Calculations on Al₃Te₅ in #58 with r²SCAN with the gap of HSE06, with independent particles yield an optical constant k of the film at 248 nm of 2.05 and a n_film(248 nm) of 2.98.

Calculations on stannite-type SnMnCu₂S₄ with r²SCAN with the gap of HSE06, with independent particles yield an optical constant k of the film at 248 nm of 1.06 and a n_film(248 nm) of 2.68.

Calculations on gamma-MoBi₂O₆ with r²SCAN+U with the gap of HSE06, with independent particles yield an optical constant k of the film at 248 nm of 0.95 and a n_film(248 nm) of 3.10.

Calculations on CoRb₂F₄ in #139 with r²SCAN with the gap of HSE06, with independent particles yield an optical constant k of the film at 248 nm of 0.00 and a n_film(248 nm) of 1.50.

Calculations on PbO₂ in #62 with r²SCAN, with independent particles yield an optical constant k of the film at 248 nm of 0.73 and a n_film(248 nm) of 2.12.

Calculations on brannerite-type V₂MgO₆ with r²SCAN+U with the gap of HSE06, with independent particles yield an optical constant k of the film at 248 nm of 1.18 and a n_film(248 nm) of 3.17.